DFT results

We ran SevenNet-l3i5+D3(BJ) (machine-learned potential) on CdCa2Br6 (C2/m) and found that its unit cell volume is 558.6 Å³, its number of atoms in the cell is 18 and its volume per atom is 31.03 Å³.
When Sn2ThS4 (I4/mmm) is calculated with HSE06+D3, the unit cell volume (Z = 2) is 333.1 Å³ and the volume per atom is 23.79 Å³.
We ran r²SCAN+rVV10 on Rb2HfCl4Br2 (I4/mmm) and found that its unit cell volume is 534.5 Å³ and its number of formula units Z is 2.
We ran DFT (r2SCAN) on ordered Hf0.5Zr2.5Zn2 (P4/mmm) and found that its unit cell volume (10 atoms) is 193.3 Å³ and its volume per atom is 19.33 Å³.
When GaAl3P2Bi2 (R3m) is calculated with r²SCAN+SOC, the unit cell volume (hexagonal axes) is 621.5 Å³ and the number of formula units Z is 3.
When Ba2SrMoO6 (R-3) is calculated with hybrid DFT (HSE06), the unit cell volume (hexagonal axes, 30 atoms) is 469.8 Å³ and the volume per atom is 15.66 Å³.
We ran vdW-DF3-opt2 on α-Ga2O3 (R-3c) and found that its unit cell volume (hexagonal axes) is 294.6 Å³ and its number of formula units Z is 6.
We ran hybrid DFT (HSE06) on Ga2CdS2Se2 (P1) and found that its unit cell volume (7 atoms) is 173.3 Å³.
When K3B6O10Cl (R3m) is calculated with rVV10, the unit cell volume (hexagonal axes, 60 atoms) is 786.0 Å³.
When Sb2OS2 (P4/nmm) is calculated with PBE+D3(BJ), the unit cell volume (10 atoms) is 196.8 Å³.
We ran DFT (r2SCAN) on ThPb (Pm-3m) and found that its unit cell volume is 60.82 Å³ and its number of atoms in the cell is 2.
When vacancy-ordered double perovskite PdRb2Cl6 is calculated with DFT-PBEsol, the unit cell volume (36 atoms) is 952.0 Å³.
When AlAs (P42/mnm) is calculated with PET-OMAD-S (machine-learned potential), the unit cell volume (Z = 4) is 192.0 Å³.
We ran DFT (r2SCAN) on Pt6MgSi (P4/mmm) and found that its unit cell volume is 118.6 Å³, its number of formula units Z is 1 and its volume per atom is 14.82 Å³.
We ran HSEsol on In18GeSb6S35 (Pm) and found that its unit cell volume is 1362 Å³ and its number of atoms in the cell is 60.
When Pb5C3Ge2 (P3m1) is calculated with MACE-MPA-0 (machine-learned potential), the unit cell volume (Z = 1) is 234.3 Å³.
We ran mBEEF on InLi2Pt (P4/mmm) and found that its unit cell volume (Z = 1) is 61.13 Å³ and its volume per atom is 15.28 Å³.
When Tl3AgNa2S6 (C2/m) is calculated with SCAN+rVV10, the unit cell volume is 509.4 Å³ and the number of atoms in the cell is 24.
We ran DFT-PBE on Bi3Mg4K (Cmcm) and found that its unit cell volume is 1046 Å³, its number of atoms in the cell is 32 and its volume per atom is 32.68 Å³.
We ran DFT (r2SCAN) on Ti6ScMgN8 (Fm-3m) and found that its unit cell volume (64 atoms) is 620.2 Å³ and its volume per atom is 9.690 Å³.
We ran DFT (r2SCAN) on CuLiO2 (C2/m) and found that its unit cell volume is 74.40 Å³ and its number of formula units Z is 2.
When CaPd2O6Se (Pnma) is calculated with DFT (r2SCAN), the unit cell volume is 578.0 Å³, the number of formula units Z is 4 and the volume per atom is 14.45 Å³.
When ScAgSe2 (P212121) is calculated with hybrid DFT (HSE06), the unit cell volume is 358.9 Å³ and the number of formula units Z is 4.
When Si3As2I3 (P-3) is calculated with HSE06+D3, the unit cell volume (32 atoms) is 1017 Å³.
When CuSnO2 (P4mm) is calculated with r²SCAN+D3(BJ)-ATM (remark: doubtful: it relaxed to a cell whose proportions differ from the given one's by over 8%), the unit cell volume is 64.82 Å³, the number of formula units Z is 1 and the volume per atom is 16.20 Å³.
We ran DFT-PBE on CuDyGe (P63mc) and found that its unit cell volume (Z = 2) is 114.3 Å³.
When Nb2Si (P63/mmc) is calculated with DFT (LDA), the unit cell volume is 93.27 Å³ and the number of formula units Z is 2.
When VLaSe4 (I41/a) is calculated with AM05, the unit cell volume is 639.3 Å³ and the number of formula units Z is 4.
We ran HSE06+D3 on Ge2H6O2Te (Cmcm) and found that its unit cell volume (44 atoms) is 656.7 Å³ and its volume per atom is 14.93 Å³.
When Ca2CuO2I2 (I4/mmm) is calculated with r²SCAN+rVV10, the unit cell volume (14 atoms) is 295.1 Å³ and the volume per atom is 21.08 Å³.
When Nb2CIn MAX phase is calculated with vdW-DF-cx, the unit cell volume is 124.2 Å³ and the number of formula units Z is 2.
We ran MACE-MPA-0 (machine-learned potential) on CaGe (Cmcm) and found that its unit cell volume (8 atoms) is 199.3 Å³.